Task: estimate the r2SCAN result for PtCa2Li3O6 [C2/m, monoclinic].
Answer: spin-orbit-corrected cohesive energy E_coh 4.64 eV/atom